Computed values

Formula & Space group & Theory & Result \\
\hline
Hf2Pt2InBi & I-42d & r²SCAN & phonon free energy at 50 K 22 meV atom⁻¹; phonon free energy at 100 K 17 meV atom⁻¹; phonon free energy at 200 K -7 meV atom⁻¹; phonon free energy at 298 K -43 meV atom⁻¹; phonon free energy at 600 K -196 meV atom⁻¹; phonon free energy at 1000 K -460 meV atom⁻¹ \\
RbErZnTe$_{3}$ & Cmcm & r2SCAN+rVV10 & phonon free energy at 50 K 17 meV atom⁻¹; phonon free energy at 100 K 9 meV atom⁻¹; phonon free energy at 200 K -22 meV atom⁻¹; phonon free energy at 298 K -65 meV atom⁻¹; phonon free energy at 600 K -241 meV atom⁻¹; phonon free energy at 1000 K -534 meV atom⁻¹ \\
Ag$_{2}$InBS$_{4}$ & I$\bar{4}$ & r²SCAN & phonon free energy at 50 K 43 meV atom⁻¹; phonon free energy at 100 K 38 meV atom⁻¹; phonon free energy at 200 K 19 meV atom⁻¹; phonon free energy at 298 K -10 meV atom⁻¹; phonon free energy at 600 K -138 meV atom⁻¹; phonon free energy at 1000 K -365 meV atom⁻¹ \\
InMoO$_{4}$ & P2$_{1}$/c & r2SCAN+U & phonon free energy at 50 K 67 meV atom⁻¹; phonon free energy at 100 K 66 meV atom⁻¹; phonon free energy at 200 K 57 meV atom⁻¹; phonon free energy at 298 K 41 meV atom⁻¹; phonon free energy at 600 K -43 meV atom⁻¹; phonon free energy at 1000 K -211 meV atom⁻¹ \\
BaPtGe & P213 & r²SCAN & phonon free energy at 50 K 21 meV atom⁻¹; phonon free energy at 100 K 14 meV atom⁻¹; phonon free energy at 200 K -14 meV atom⁻¹; phonon free energy at 298 K -53 meV atom⁻¹; phonon free energy at 600 K -217 meV atom⁻¹; phonon free energy at 1000 K -495 meV atom⁻¹ \\
Ti$_{5}$Si$_{4}$ & P4$_{1}$2$_{1}$2 & r²SCAN & phonon free energy at 50 K 52 meV atom⁻¹; phonon free energy at 100 K 51 meV atom⁻¹; phonon free energy at 200 K 42 meV atom⁻¹; phonon free energy at 298 K 25 meV atom⁻¹; phonon free energy at 600 K -69 meV atom⁻¹; phonon free energy at 1000 K -250 meV atom⁻¹ \\
K2SnAs2S6 & P-3 & r2SCAN+rVV10 & phonon free energy at 50 K 34 meV atom⁻¹; phonon free energy at 100 K 29 meV atom⁻¹; phonon free energy at 200 K 10 meV atom⁻¹; phonon free energy at 298 K -20 meV atom⁻¹; phonon free energy at 600 K -155 meV atom⁻¹; phonon free energy at 1000 K -391 meV atom⁻¹ \\
Ba$_{4}$As$_{2}$S & I$\bar{4}$2d & r2SCAN+rVV10 & phonon free energy at 50 K 17 meV atom⁻¹; phonon free energy at 100 K 10 meV atom⁻¹; phonon free energy at 200 K -20 meV atom⁻¹; phonon free energy at 298 K -61 meV atom⁻¹; phonon free energy at 600 K -233 meV atom⁻¹; phonon free energy at 1000 K -521 meV atom⁻¹ \\
Y$_{3}$CrO$_{6}$ & R$\bar{3}$ & r2SCAN+U & phonon free energy at 50 K 64 meV atom⁻¹; phonon free energy at 100 K 63 meV atom⁻¹; phonon free energy at 200 K 55 meV atom⁻¹; phonon free energy at 298 K 40 meV atom⁻¹; phonon free energy at 600 K -44 meV atom⁻¹; phonon free energy at 1000 K -211 meV atom⁻¹ \\
Ca4As2S & I-42d & r²SCAN & phonon free energy at 50 K 30 meV atom⁻¹; phonon free energy at 100 K 26 meV atom⁻¹; phonon free energy at 200 K 7 meV atom⁻¹; phonon free energy at 298 K -22 meV atom⁻¹; phonon free energy at 600 K -157 meV atom⁻¹; phonon free energy at 1000 K -394 meV atom⁻¹ \\
Ag$_{5}$(PO$_{4}$)Se & P4/nmm & r²SCAN & phonon free energy at 50 K 51 meV atom⁻¹; phonon free energy at 100 K 46 meV atom⁻¹; phonon free energy at 200 K 25 meV atom⁻¹; phonon free energy at 298 K -4 meV atom⁻¹; phonon free energy at 600 K -133 meV atom⁻¹; phonon free energy at 1000 K -361 meV atom⁻¹ \\
FeP$_{2}$O$_{7}$ & P2$_{1}$/m & r2SCAN+U & phonon free energy at 50 K 87 meV atom⁻¹; phonon free energy at 100 K 85 meV atom⁻¹; phonon free energy at 200 K 76 meV atom⁻¹; phonon free energy at 298 K 61 meV atom⁻¹; phonon free energy at 600 K -19 meV atom⁻¹; phonon free energy at 1000 K -177 meV atom⁻¹ \\
AgBiO$_{2}$ & P2$_{1}$/m & r2SCAN+rVV10 & phonon free energy at 50 K 44 meV atom⁻¹; phonon free energy at 100 K 39 meV atom⁻¹; phonon free energy at 200 K 21 meV atom⁻¹; phonon free energy at 298 K -7 meV atom⁻¹; phonon free energy at 600 K -133 meV atom⁻¹; phonon free energy at 1000 K -357 meV atom⁻¹ \\
BaGd$_{2}$Te$_{4}$ & Pnma & r2SCAN+rVV10 & phonon free energy at 50 K 16 meV atom⁻¹; phonon free energy at 100 K 8 meV atom⁻¹; phonon free energy at 200 K -24 meV atom⁻¹; phonon free energy at 298 K -67 meV atom⁻¹; phonon free energy at 600 K -245 meV atom⁻¹; phonon free energy at 1000 K -540 meV atom⁻¹ \\
galaxite (manganese aluminate) & - & r2SCAN+U & phonon free energy at 50 K 82 meV atom⁻¹; phonon free energy at 100 K 81 meV atom⁻¹; phonon free energy at 200 K 76 meV atom⁻¹; phonon free energy at 298 K 66 meV atom⁻¹; phonon free energy at 600 K 0.0 meV atom⁻¹; phonon free energy at 1000 K -141 meV atom⁻¹ \\
1T-SiTe2 & P-3m1 & r2SCAN+rVV10 & phonon free energy at 50 K 26 meV atom⁻¹; phonon free energy at 100 K 20 meV atom⁻¹; phonon free energy at 200 K -4 meV atom⁻¹; phonon free energy at 298 K -39 meV atom⁻¹; phonon free energy at 600 K -191 meV atom⁻¹; phonon free energy at 1000 K -452 meV atom⁻¹ \\
TmFeO$_{3}$ (thulium orthoferrite) & Pnma & r2SCAN+U & phonon free energy at 50 K 62 meV atom⁻¹; phonon free energy at 100 K 60 meV atom⁻¹; phonon free energy at 200 K 51 meV atom⁻¹; phonon free energy at 298 K 34 meV atom⁻¹; phonon free energy at 600 K -56 meV atom⁻¹; phonon free energy at 1000 K -230 meV atom⁻¹ \\
HgBi$_{2}$ & P$\bar{3}$m1 & r2SCAN+rVV10 & phonon free energy at 50 K 8 meV atom⁻¹; phonon free energy at 100 K -5 meV atom⁻¹; phonon free energy at 200 K -48 meV atom⁻¹; phonon free energy at 298 K -103 meV atom⁻¹; phonon free energy at 600 K -316 meV atom⁻¹; phonon free energy at 1000 K -659 meV atom⁻¹ \\
La$_{5}$Nb$_{2}$O$_{12}$ & C2/m & r²SCAN & phonon free energy at 50 K 55 meV atom⁻¹; phonon free energy at 100 K 53 meV atom⁻¹; phonon free energy at 200 K 42 meV atom⁻¹; phonon free energy at 298 K 23 meV atom⁻¹; phonon free energy at 600 K -74 meV atom⁻¹; phonon free energy at 1000 K -261 meV atom⁻¹ \\
Ca$_{3}$Fe$_{2}$N$_{4}$ & Imm2 & r²SCAN & phonon free energy at 50 K 61 meV atom⁻¹; phonon free energy at 100 K 60 meV atom⁻¹; phonon free energy at 200 K 49 meV atom⁻¹; phonon free energy at 298 K 30 meV atom⁻¹; phonon free energy at 600 K -65 meV atom⁻¹; phonon free energy at 1000 K -246 meV atom⁻¹ \\
Mn3As & Cmcm & r²SCAN & phonon free energy at 50 K 30 meV atom⁻¹; phonon free energy at 100 K 26 meV atom⁻¹; phonon free energy at 298 K -22 meV atom⁻¹; phonon free energy at 600 K -156 meV atom⁻¹; phonon free energy at 1000 K -394 meV atom⁻¹ \\
La$_{4}$Sb$_{3}$ & I$\bar{4}$3d & r2SCAN+rVV10 & phonon free energy at 50 K 17 meV atom⁻¹; phonon free energy at 100 K 9 meV atom⁻¹; phonon free energy at 200 K -21 meV atom⁻¹; phonon free energy at 298 K -63 meV atom⁻¹; phonon free energy at 600 K -237 meV atom⁻¹; phonon free energy at 1000 K -527 meV atom⁻¹ \\
Bi$_{3}$GaS$_{6}$ & Cmc2$_{1}$ & r2SCAN+rVV10 & phonon free energy at 50 K 30 meV atom⁻¹; phonon free energy at 100 K 24 meV atom⁻¹; phonon free energy at 200 K 2 meV atom⁻¹; phonon free energy at 298 K -31 meV atom⁻¹; phonon free energy at 600 K -175 meV atom⁻¹; phonon free energy at 1000 K -425 meV atom⁻¹ \\
Ag$_{4}$SnP$_{10}$ & R3m & r²SCAN & phonon free energy at 50 K 44 meV atom⁻¹; phonon free energy at 100 K 41 meV atom⁻¹; phonon free energy at 200 K 24 meV atom⁻¹; phonon free energy at 298 K -1 meV atom⁻¹; phonon free energy at 600 K -119 meV atom⁻¹; phonon free energy at 1000 K -334 meV atom⁻¹ \\